Computed values

r2SCAN run on In₃Ti₄Zn [P4/mmm] finished: net spin moment = 0.00 Bohr magnetons per atom
vdW-DF-cx run on 2H-tungsten(IV) selenide finished: net spin moment = 0.00 Bohr magnetons per atom
r²SCAN+rVV10 run on Cl₇Cs₄Pu [C2/m] finished: net spin moment = 0.42 Bohr magnetons per atom
r2SCAN run on AsIrO₄ [I4₁md] finished: net spin moment = 0.00 Bohr magnetons per atom
r2SCAN run on Ag₆HfMg₃Ti₂ [Cmmm], under uniaxial strain of +2% in the [100] direction finished: net spin moment = 0.26 Bohr magnetons per atom
r2SCAN run on Nb₄NiSe₈ [P6₃/mmc] finished: net spin moment = 0.13 Bohr magnetons per atom
r2SCAN run on Co2Ni3Al3 [Amm2], at 10 GPa (remark: doubtful: it relaxed to a cell whose proportions differ from the given one's by over 8%) finished: net spin moment = 0.40 Bohr magnetons per atom
r²SCAN+rVV10 run on BEuRu [P4/nmm] finished: net spin moment = 2.58 Bohr magnetons per atom
r²SCAN+U run on K2CuF4 [I4/mmm] finished: net spin moment = 0.00 Bohr magnetons per atom
optPBE-vdW run on Co₄In₅Mn [P4/mmm] finished: net spin moment = 0.25 Bohr magnetons per atom
PBEsol run on WCr2PtC [P4/mmm] finished: net spin moment = 0.00 Bohr magnetons per atom
PBEsol run on rhodochrosite (manganous carbonate), +2% strain along [0001], no Poisson relaxation finished: net spin moment = 0.00 Bohr magnetons per atom
r2SCAN run on Mg₅Ni₅Sb [P3m1] finished: net spin moment = 0.00 Bohr magnetons per atom
r2SCAN run on CsCe(SeO4)2 [P-3] finished: net spin moment = 0.00 Bohr magnetons per atom
r2SCAN run on AgAl₂Zn₂ [R3̄m] finished: net spin moment = 0.00 Bohr magnetons per atom
LDA+U run on Ba₂BiErO₆ [Fm3̄m], same cell size and shape as Ba₂ErSbO₆ finished: net spin moment = 0.30 Bohr magnetons per atom
r²SCAN+rVV10 run on Bi₂Cl₁₂Cs₄Cu [C2/m] finished: net spin moment = 0.00 Bohr magnetons per atom
r²SCAN+U run on ZnMnSnO4 [P4122] finished: net spin moment = 0.00 Bohr magnetons per atom
r2SCAN run on FeB-type zirconium monogermanide finished: net spin moment = 0.00 Bohr magnetons per atom
r²SCAN+rVV10 run on LiRb₂Se₄U [P2/m] finished: net spin moment = 0.00 Bohr magnetons per atom
r2SCAN run on Ru₃SiY₂ [R3̄m] finished: net spin moment = 0.00 Bohr magnetons per atom
r²SCAN+rVV10 run on Bi₂F₆O₂ [Cmce] finished: net spin moment = 0.00 Bohr magnetons per atom
r²SCAN+rVV10 run on GeO₄Sn₂ [I4/mcm] finished: net spin moment = 0.00 Bohr magnetons per atom
r2SCAN run on VFe9Al2 [P4/mmm] finished: net spin moment = 1.61 Bohr magnetons per atom